| compound | symmetry | theory | remark | result |
|---|---|---|---|---|
| TaMoN | P4/nmm | LAK | - | volume of the unit cell (6 atoms) 76.49 Å³; volume per atom 12.75 Å³ |
| V$_{4}$NiP | I422 | r2SCAN | - | volume of the conventional unit cell 149.4 Å³; number of atoms in the cell 12 |
| NaHfSe$_{2}$ | R$\bar{3}$m | r2SCAN | - | unit cell volume (hexagonal axes) 265.6 Å³; number of atoms in the cell 12 |
| Ta$_{2}$S$_{5}$ | C2/m | MACE-MPA-0 (machine-learned potential) | - | cell volume 427.6 Å³; number of formula units Z 2 |
| ThCoGe$_{3}$ | I4mm | PBEsol | - | cell volume 177.5 Å³; number of atoms in the cell 10 |
| NbCoB | Cmcm | r2SCAN | - | unit cell volume 134.6 Å³; number of atoms in the cell 12 |
| Al$_{2}$TeSe$_{2}$ | I4$_{1}$md | r2SCAN | - | cell volume V (20 atoms) 579.0 Å³ |
| indium tellurate (In$_{2}$TeO$_{6}$) | P321 | r²SCAN+rVV10 | - | volume of the conventional unit cell (Z = 3) 331.0 Å³ |
| BiTaO4 | Pmn21 | PBEsol | - | unit cell volume (12 atoms) 167.4 Å³ |
| Cd$_{2}$Al | Cmmm | vdW-DF-cx | - | unit-cell volume (12 atoms) 240.2 Å³ |
| Tb$_{2}$Fe$_{2}$NiSi$_{5}$ | Ibam | r2SCAN | - | conventional cell volume (40 atoms) 600.4 Å³ |
| inverse perovskite Ca$_{3}$SnN | - | r2SCAN | - | unit cell volume (5 atoms) 116.6 Å³ |
| Sn$_{3}$GeSi$_{8}$ | C2 | PET-OMAD-S (machine-learned potential) | - | unit cell volume 562.2 Å³; number of formula units Z 2 |
| Cd$_{6}$SnS$_{3}$Se$_{4}$ | Cm | MACE-MPA-0 (machine-learned potential) | - | unit cell volume 644.9 Å³; number of atoms in the cell 28; volume per atom 23.03 Å³ |
| Ag3Cu3Sb2 | Pmm2 | LDA | - | unit cell volume (Z = 1) 130.1 Å³ |
| Co$_{2}$MnSe$_{3}$ | I$\bar{4}$m2 | r2SCAN | - | volume of the conventional unit cell (12 atoms) 268.7 Å³ |
| C$_{2}$H$_{2}$N$_{2}$Se | Pnma | PET-OMat-S+D3(BJ) (machine-learned potential) | doubtful: it relaxed to a cell whose proportions differ from the given one's by over 8% | unit cell volume 430.5 Å³; number of formula units Z 4; volume per atom 15.38 Å³ |
| HfTa$_{2}$Nb$_{4}$N$_{7}$ | Cm | PET-MAD-S 1.6 (machine-learned potential) | - | conventional cell volume (Z = 2) 306.8 Å³ |
| SrNi$_{4}$Ga | P$\bar{6}$m2 | PBEsol | - | unit cell volume (6 atoms) 86.94 Å³ |
| tin carbide (SnC) | P6$_{3}$mc | PBE | - | volume of the unit cell 261.8 Å³; number of atoms in the cell 16; volume per atom 16.36 Å³ |
| BaYCuMnO$_{5}$ | P4/nmm | HSE06 | - | unit cell volume 227.5 Å³; number of formula units Z 2 |
| wurtzite indium arsenide | - | GFN1-xTB (tight binding) | - | cell volume (Z = 2) 112.5 Å³; volume per atom 28.11 Å³ |
| PbSiGe$_{2}$ | R3m | PET-OMAD-S (machine-learned potential) | - | unit-cell volume (hexagonal axes) 313.0 Å³; number of formula units Z 3 |
| TlLaP$_{2}$Se$_{6}$ | P2$_{1}$/c | r²SCAN+rVV10 | - | unit cell volume (40 atoms) 1073 Å³; volume per atom 26.83 Å³ |
| Ba$_{5}$AuSb$_{3}$ | P6$_{3}$/mcm | r2SCAN | - | unit cell volume (18 atoms) 711.5 Å³ |
| Bi8Se3Te | P3m1 | LDA | - | unit cell volume 368.0 Å³; number of formula units Z 1 |
| Cs$_{2}$SrMgBi$_{2}$ | P$\bar{4}$m2 | PBEsol | - | unit cell volume 255.3 Å³; number of formula units Z 1; volume per atom 42.54 Å³ |
| In$_{2}$GaAlN$_{4}$ | Cm | PET-OMat-S (machine-learned potential) | - | unit cell volume 215.7 Å³; number of formula units Z 2; volume per atom 13.48 Å³ |
| Co$_{3}$Pd | P$\bar{3}$m1 | PET-OMat-S (machine-learned potential) | - | unit cell volume (16 atoms) 194.4 Å³ |
| RbBa2Nb3O10 | Amm2 | r2SCAN | - | volume of the conventional unit cell 489.0 Å³; number of formula units Z 2 |
| Lu$_{3}$IrO | R$\bar{3}$c | r2SCAN | - | volume of the conventional unit cell (hexagonal axes, Z = 6) 560.6 Å³ |
| ScNb$_{2}$Mg | P4/mmm | PET-OMat-S (machine-learned potential) | - | unit cell volume (Z = 1) 78.90 Å³ |